First-principles data

Heusler MnCo2Si, dilute solid solution of gold
functional: r²SCAN
remark: it replaces Co
dissolution enthalpy under solute-saturated conditions: 1.36 eV
ΔV: 11.6 Å³ per solute atom
impurity magnetic moment: 0.1 Bohr magnetons

CuGa0.125B0.875S2 (I-42d), random alloy
functional: HSE
calculated VBM–CBM gap: 2.81 eV

In3AgBa3 (No. 12)
functional: r²SCAN
atomic volume: 36.6 Å³ per atom

Fe2MnGe3 (No. 65), V_Ge (q = 0), 2b lattice site, (x, y, z) = (0.5, 0, 0), Ge-rich chemical potential limit
functional: r²SCAN
unrelaxed formation energy E_f: 2.14 eV
Δμ_tot: 1.6 Bohr magnetons